First-principles data

formula & space group & system & method & result \\
\hline
Ti$_2$Mo$_4$ZnGeC$_4$ & P-6m2 & (0001) face & the study of adsorption in HSE06+D4 (starting from r2SCAN's structures) & adsorption energy of H by HSE06+D4 -1.09 eV \\
TiV & P21/m & (100) surface & the study of adsorption in HSE06+D4 (starting from r2SCAN's structures) & adsorption energy of H by HSE06+D4 -1.29 eV; adsorption energy of OH by HSE06+D4 -2.44 eV; adsorption energy of H less that of OH by HSE06+D4 1.15 eV \\